Calculated properties

At the r²SCAN level, orthorhombic ruthenium palladium platinum silicide RuPd<sub>2</sub>Pt<sub>3</sub>Si<sub>3</sub> in Amm2, #38 shows a volume of the conventional unit cell (18 atoms) of 260.3 Å³.
According to SevenNet-l3i5 (machine-learned potential), monoclinic MgAg<sub>8</sub>Sn<sub>2</sub> intermetallic in C2/m, #12 has a volume of the conventional unit cell (Z = 2) of 424.3 Å³.
According to PBEsol, Ti9Zn3C2N in P-3m1 has a volume of the conventional unit cell (15 atoms) of 206.5 Å³.
According to MACE-MPA-0 (machine-learned potential), SrGeP in P4/nmm has a volume of the conventional unit cell (6 atoms) of 160.7 Å³.
According to MACE-MPA-0 (machine-learned potential), monoclinic PtCu<sub>5</sub> intermetallic in P2/m, #10 has a volume of the conventional unit cell (6 atoms) of 76.59 Å³.
According to r²SCAN, monoclinic ordered Hf<sub>0.75</sub>Ti<sub>0.25</sub>P in P2/c, #13 has a volume of the conventional unit cell of 276.1 Å³ and a number of atoms in the cell of 16.
According to r²SCAN+U, triclinic copper manganese oxide Cu<sub>7</sub>Mn<sub>11</sub>O<sub>24</sub> in P1, #1 has a volume of the conventional unit cell of 438.9 Å³, a number of formula units Z of 1 and a volume per atom of 10.45 Å³.
At the LDA level, monoclinic ordered In<sub>0.25</sub>Ga<sub>0.25</sub>Al<sub>0.5</sub>P in Cm, #8 shows a volume of the conventional unit cell (16 atoms) of 336.8 Å³.
According to r²SCAN, tetragonal lanthanum ruthenium nitride LaRuN<sub>2</sub> in P4/mmm, #123 has a volume of the conventional unit cell of 56.56 Å³ and a number of formula units Z of 1.
According to HSE06, orthorhombic strontium copper oxide Sr<sub>2</sub>Cu<sub>3</sub>O<sub>5</sub> in Cmmm, #65 has a volume of the conventional unit cell of 264.4 Å³ and a number of atoms in the cell of 20.
According to GFN1-xTB (tight binding), trigonal ordered Ge<sub>0.75</sub>Si<sub>0.25</sub> in P3m1, #156 has a volume of the conventional unit cell of 284.4 Å³, a number of atoms in the cell of 12 and a volume per atom of 23.70 Å³.
According to r²SCAN+rVV10, chalcopyrite LiAlTe<sub>2</sub> has a volume of the conventional unit cell (Z = 4) of 474.6 Å³.
At the PBEsol level, TiW8 in I4/mmm shows a volume of the conventional unit cell (18 atoms) of 281.7 Å³.
According to LDA, orthorhombic Tl<sub>3</sub>IBr<sub>2</sub> in Immm, #71 has a volume of the conventional unit cell (Z = 2) of 417.0 Å³ and a volume per atom of 34.75 Å³.
At the r²SCAN-L level, cubic magnesium aluminum bromide MgAlBr<sub>6</sub> in Fm-3m, #225 shows a volume of the conventional unit cell of 1066 Å³ and a number of formula units Z of 4.
At the LDA level, monoclinic Sn<sub>3</sub>Ge<sub>8</sub>C in Pm, #6 shows a volume of the conventional unit cell (12 atoms) of 272.3 Å³ and a volume per atom of 22.69 Å³.